DFT results

HSE06 gives cubic TaNiSi [F-43m] (pressure: 5 GPa) a lowest optical-branch frequency at the BZ center (negative for an imaginary mode) of 249.2 cm^-1.
PBEsol gives Nb2W3Cr4 [P-3m1] a lowest optical-branch frequency at the BZ center (negative for an imaginary mode) of 119.4 cm^-1.
r2SCAN gives rhombohedral AISe [R-3m] (+1.5% [1-100] uniaxial strain) a lowest optical-branch frequency at the BZ center (negative for an imaginary mode) of 37.32 cm^-1.
PBEsol predicts that tetragonal Ag5BrI4 [I4/mmm] (in the Na5BrI4 lattice) has a lowest optical-branch frequency at the BZ center (negative for an imaginary mode) of -50.80 cm^-1, an average electronic part of the relative permittivity of 6.592, an isotropically averaged refractive index n(λ → ∞) of 2.568 and an extraordinary minus ordinary refractive index of -0.100.
LDA gives L21 NbRu2Al a lowest optical-branch frequency at the BZ center (negative for an imaginary mode) of 206.2 cm^-1.
MACE-MPA-0 (machine-learned potential) gives rhombohedral Nb2RuCo3 [R-3m] a lowest optical-branch frequency at the BZ center (negative for an imaginary mode) of 61.08 cm^-1.
PET-OMat-S (machine-learned potential) gives trigonal MgMn3Se2Te2 [P3m1] a lowest optical-branch frequency at the BZ center (negative for an imaginary mode) of 30.08 cm^-1.
MACE-MPA-0 (machine-learned potential) gives tetragonal SrNi2Si2N [I4/mmm] a lowest optical-branch frequency at the BZ center (negative for an imaginary mode) of 108.1 cm^-1.
r2SCAN gives tetragonal silver indium ditelluride [P-4m2] a lowest optical-branch frequency at the BZ center (negative for an imaginary mode) of 30.66 cm^-1.
PBEsol predicts that CaMo2O4 [I41/amd] (+3.6% uniaxial strain along [100]) has a lowest optical-branch frequency at the BZ center (negative for an imaginary mode) of -317.4 cm^-1.
r2SCAN gives rhombohedral Ga3Al2PAs4 [R3m] a lowest optical-branch frequency at the BZ center (negative for an imaginary mode) of 49.10 cm^-1.
SevenNet-l3i5 (machine-learned potential) predicts that cubic CoAl2 [Fm-3m] (in the PtAl2 lattice) has a lowest optical-branch frequency at the BZ center (negative for an imaginary mode) of 160.3 cm^-1.
PET-MAD-S 1.6+D3(BJ) (machine-learned potential) gives orthorhombic SrYAgSe3 [Cmcm] a lowest optical-branch frequency at the BZ center (negative for an imaginary mode) of 43.88 cm^-1.
PET-OMat-S (machine-learned potential) gives B2 IrAl [Pm-3m] (-2.25% uniaxial deformation along [001], cell otherwise fixed) a lowest optical-branch frequency at the BZ center (negative for an imaginary mode) of 292.9 cm^-1.
SOGGA gives rock-salt scandium monosulphide [Fm-3m] (-0.75% [001] uniaxial strain) a lowest optical-branch frequency at the BZ center (negative for an imaginary mode) of 331.6 cm^-1.
LDA predicts that tetragonal Cs3RbS2 [P-4m2] has a lowest optical-branch frequency at the BZ center (negative for an imaginary mode) of 39.68 cm^-1.
CHGNet 0.3.0 (machine-learned potential) predicts that B27 titanium monosilicide (sheared by +3.38% between the [100] and [010] axes) has a lowest optical-branch frequency at the BZ center (negative for an imaginary mode) of 117.8 cm^-1.
PBEsol predicts that orthorhombic nickel monogermanide [Pmmn] (in the NiSi lattice) has a lowest optical-branch frequency at the BZ center (negative for an imaginary mode) of 146.2 cm^-1.
HSE06 predicts that tetragonal TaW3 [P4/mmm] has a lowest optical-branch frequency at the BZ center (negative for an imaginary mode) of 154.2 cm^-1.
HSE06 predicts that monoclinic Ni3Sn4 [C2/m] has a lowest optical-branch frequency at the BZ center (negative for an imaginary mode) of 98.69 cm^-1.
MACE-MPA-0 (machine-learned potential) gives V2CrFe [Fm-3m] a lowest optical-branch frequency at the BZ center (negative for an imaginary mode) of 253.6 cm^-1.
PBEsol gives rhombohedral AlB3P4 [R3m] a lowest optical-branch frequency at the BZ center (negative for an imaginary mode) of 96.55 cm^-1.
PBEsol predicts that tetragonal Mg3AgZn2 [P4/mmm] has a lowest optical-branch frequency at the BZ center (negative for an imaginary mode) of 85.78 cm^-1.
optPBE-vdW predicts that SrCu2Se2 [I4/mmm] has a lowest optical-branch frequency at the BZ center (negative for an imaginary mode) of 64.81 cm^-1.